Calculated properties

1. SrLaZn4 (space group Pmmm): DFT-r2SCAN hyperbolic bandwidth 0.00 eV, average interband ε₂ between 800 and 2500 nm 40
2. Cu5AuZn4 (space group P4/mmm): DFT-r2SCAN hyperbolic bandwidth 0.00 eV, average interband ε₂ between 800 and 2500 nm 21
3. Mg2CuIn2 (space group Ibam): DFT-r2SCAN hyperbolic bandwidth 0.00 eV, average interband ε₂ between 800 and 2500 nm 77
4. Sm-type Ho: DFT-r2SCAN hyperbolic bandwidth 0.06 eV, average interband ε₂ between 800 and 2500 nm 31